First-principles data

ScAlN2 [P4/mmm] was studied in DFT (LDA), where its hole eff. mass (directional harmonic avg.) equals 0.287 m₀.
Within DFT (LDA), Ge2STe [R3m] (+1% biaxial strain in the (0001) plane, other dimensions held) is found to have a hole eff. mass (directional harmonic avg.) of 0.249 m₀.
Within DFT-PBEsol, rocksalt barium sulfide [Fm-3m] (-2% biaxial strain in the (001) plane) is found to have a hole eff. mass (directional harmonic avg.) of 0.505 m₀, a Hill-averaged shear modulus G$_H$ of 27.82 GPa, a Young's modulus (Voigt–Reuss–Hill average) of 71.19 GPa, a strain energy per atom of 10.86 meV/atom and a mean in-plane stress σ$_∥$ (positive = tensile) of -2.701 GPa.
Within PBEsol+D3+SOC, antifluorite rubidium selenide (at 2 GPa) is found to have a hole eff. mass (directional harmonic avg.) of 2.128 m₀.
Measurements on ZnTe (F-43m) at ambient pressure find a hole mass of 0.65 m_e (298 K). ZnTe [F-43m] (at 2 GPa) was studied in PBE+U, where its hole eff. mass (directional harmonic avg.) equals 0.215 m₀.
ordered Ta$_{0.5}$Nb$_{0.5}$VO$_5$ [P4] was studied in DFT-PBE (remark: doubtful), where its hole eff. mass (directional harmonic avg.) equals 1.652 m₀.
Within mBJ, CSe$_3$Zn [R-3c] is found to have a hole eff. mass (directional harmonic avg.) of 0.582 m₀.
Within PBEsol+U, Mn$_2$MoO$_7$Ti [Cm] is found to have a hole eff. mass (directional harmonic avg.) of 1.379 m₀ and a maximum site-projected spin moment of 4.533 Bohr magnetons.
BGaP$_2$ [P3m1] was studied in WC (remark: doubtful: the gap is so narrow that the bands may be inverted), where its hole eff. mass (directional harmonic avg.) equals 0.316 m₀.
Cl$_3$F$_3$Sc$_2$ [P-6m2] (on the lattice of Lu2F3Cl3) was studied in r2SCAN+rVV10, where its hole eff. mass (directional harmonic avg.) equals 2.568 m₀.
Within PBE+SOC, tetragonal rutile tin dioxide is found to have a hole eff. mass (directional harmonic avg.) of 1.427 m₀.
Within DFT-PBE, ordered Mg$_{0.5}$Zn$_{0.5}$O [P-4m2] (+0.8% biaxial strain in the (100) plane) is found to have a hole eff. mass (directional harmonic avg.) of 0.800 m₀, a strain energy per atom of 0.928 meV/atom and a mean in-plane stress σ$_∥$ (positive = tensile) of 1.705 GPa.
Within PBE+D3, zincblende beryllium selenide [F-43m] is found to have a hole eff. mass (directional harmonic avg.) of 0.345 m₀.
Within GLLB-SC, ordered In$_{0.5}$Al$_{0.5}$P [P-4m2] (+1.6% biaxial strain in the (100) plane) is found to have a hole eff. mass (directional harmonic avg.) of 0.300 m₀.
Within PBE+D4, magnesite (magnesium carbonate) (+1% biaxial strain in the (0001) plane) is found to have a hole eff. mass (directional harmonic avg.) of 3.129 m₀, a strain energy per atom of 1.634 meV/atom and a mean in-plane stress σ$_∥$ (positive = tensile) of 2.626 GPa.
zinc carbonate (ZnCO$_3$) [R-3c] (on the lattice of CdCO3) was studied in DFT-PBE, where its hole eff. mass (directional harmonic avg.) equals 2.319 m₀.